Simulation summary

Within r2SCAN meta-GGA, Al2Co3Hf (P4/mmm) is found to have a lowest optical phonon at the zone centre (negative if imaginary) of 107.6 cm⁻¹. Ga8MgNi4 (I4/mmm) was studied in r2SCAN meta-GGA, where its interband ε2 (3 eV) equals 14 and its interband ε2 (5 eV) equals 11. Ba7F8In2Se6 (C2/m) was studied in r2SCAN meta-GGA, where its energy above hull equals 0.0 meV/atom, its cohesive energy equals 4.78 eV/atom and its density equals 5.41 g/cm³. C16H8Cl3Cu2N4S4Se4 (P-1) was studied in r2SCAN+rVV10, where its nearest neighbours (Cu–Cl) equals 2.25 Å. CoFeMn14 (P4/mmm) was studied in r2SCAN meta-GGA, where its calculated band gap equals 0.00 eV. TiPdPtZn (I-4m2) was studied in r2SCAN meta-GGA, where its nearest neighbours (Pd–Zn) equals 2.71 Å, its nearest neighbours (Ti–Pd) equals 2.71 Å and its nearest neighbours (Ti–Pt) equals 2.71 Å. C2H12F6N2Si (Pnnm) was studied in HSE06 hybrid DFT, where its calculated least direct gap equals 9.38 eV and its calculated band gap with spin-orbit coupling equals 9.29 eV. Within r2SCAN meta-GGA, CuSn4Sr2Zn3 (P-4m2) is found to have a reflectance (450 nm) of 56 %, a reflectance (550 nm) of 53 %, a reflectance (633 nm) of 48 % and a reflectance (650 nm) of 48 %. CoFe2Ga (F-43m) was studied in DFT (PBE), where its magnetic moment equals 1.32 μB/atom. In the lab, CoFe2Ga (L2_1, Fm-3m) shows a saturation moment per atom of 1.27 μB. Within r2SCAN+rVV10, rhombohedral CaCO3 (0001) on high-temperature hexagonal BaAl2O4 (0001) is found to have a work of separation of 1.63 J/m², a shortest distance across of 1.84 Å and an interface dipole of 0.31 eV. Within r2SCAN+rVV10, TiV2S7 (P21/m) is found to have a density of 3.38 g/cm³, an energy above competing phases of 25 meV/atom, a cohesive energy of 4.71 eV/atom and a states at Fermi level of 0.19 per eV per atom. indium(III) bromide (C2/m) was studied in HSE06+D3, where its formation energy equals -0.95 eV/atom. Experimentally, InBr3 (C2/m) has a formation enthalpy of -97.2 kcal/mol, or -1.05 eV/atom (298 K). barium manganese tantalate (P-3m1) was studied in r2SCAN+U, where its formation energy equals -3.26 eV/atom. GaMnV4 (P4/mmm) was studied in r2SCAN meta-GGA, where its electrons per atom (filled shells, V 3d) equals 4.0, its band centre from the Fermi level (filled shells, V 3d) equals -1.49 eV, its electrons per atom (filled shells, Mn 3d) equals 5.7, its band centre from the Fermi level (filled shells, Mn 3d) equals -2.43 eV, its electrons per atom (filled shells, Ga 4s) equals 1.2 and its band centre from the Fermi level (filled shells, Ga 4s) equals -7.09 eV. Within r2SCAN+U, MgNiCm2O6 (R-3) is found to have a distance to the next valence band of its spin of 0.02 eV. Ba4BiS2 (Cmcm) was studied in r2SCAN+rVV10, where its shear modulus equals 17.2 GPa, its Young's modulus equals 43.8 GPa, its Poisson ratio equals 0.28, its density equals 5.02 g/cm³, its hydrostatic bulk modulus equals 32.4 GPa and its universal anisotropy index equals 0.65. Within AM05, germanium disulfide (P3121) is found to have a calculated band gap of 1.95 eV. Experimentally, GeS2 (phase not stated) has a band gap of 3.4 eV. Within r2SCAN + SOC, CaCl6In2Mg (R-3) is found to have a r2SCAN gap with the coupling of 3.87 eV. ZrSnTe3 (Pnma) was studied in AMSET without the carriers' screening of phonons (r2SCAN's bands fitted to HSE06's, with spin-orbit coupling), where its share of polar phonons in the pure crystal's scattering of holes at 600 K equals 92 %, its ratio of the best axis's peak power factor with holes at 600 K by AMSET to the worst axis's at that doping equals 558.1, its peak power factor with holes at 600 K by AMSET along the best axis equals 28.7 μW/(cm K²), its conductivity with 10¹⁹ holes per cm³ at 600 K by AMSET equals 21 S/cm and its mobility with 10¹⁹ holes per cm³ at 600 K by AMSET equals 12 cm²/(V s). Within r2SCAN meta-GGA, amorphous Hf74Ti18Si8 oxide (remark: a learned potential made the glass) is found to have a static dielectric constant of 16.291. Hf3InN5 (Cm) was studied in r2SCAN meta-GGA, where its calculated band gap equals 1.55 eV. Within DFT (PBEsol), ordered Zn0.5Hg0.5Se (Cm) is found to have an elastic Debye temperature of 193.4 K. Within r2SCAN+rVV10 shifted to the HSE06 gap, AsSe3Si (R-3) is found to have a refractive index at long wavelengths of 2.98, an electronic permittivity of 8.88, a refractive index at 589 nm of 3.49, a birefringence at long wavelengths of 0.325, a birefringence at 589 nm of 0.399 and an onset of direct absorption at 1 per μm of 2.21 eV. Fe2CrSi (Fm-3m) was studied in r2SCAN meta-GGA, where its gap slope with pressure equals -1.7 meV/GPa, its calculated gap slope with log volume equals 0.43 eV, its calculated least direct gap slope with log volume equals 1.44 eV, its log moment slope with log volume equals 1.01 and its hydrostatic bulk modulus equals 258 GPa.